* TaNb2B6 (space group P6/mmm): r²SCAN Drude plasma energy ħΩ_p 8.30 eV, rms band velocity at the Fermi level 8.63 ×10⁵ m/s, electrical resistivity times electron MFP 6.46 ×10⁻¹⁶ Ω m², plasma frequency along the direction where it is lowest 8.21 eV, largest principal plasma frequency 8.48 eV, ρ0λ along the best axis 6.35 ×10⁻¹⁶ Ω m²
* TaNbMoMn (space group F-43m): r²SCAN Drude plasma energy ħΩ_p 5.66 eV, rms band velocity at the Fermi level 7.42 ×10⁵ m/s, electrical resistivity times electron MFP 11.9 ×10⁻¹⁶ Ω m², transport spin polarization -49 %